First-principles data

## Ti2NbAl [Cmcm]
r²SCAN results
calculated density: 5.34 g/cm^3
formation energy ΔE_cp relative to the most competing phases: -11 meV/atom
energy of cohesion: 5.14 eV atom⁻¹
density of states at the Fermi energy: 0.71 per eV per atom

## Ca4AsNSe [I4mm]
r²SCAN results
remark: without LO-TO splitting
highest phonon wavenumber at q = 0 (without LO–TO splitting): 439 cm⁻¹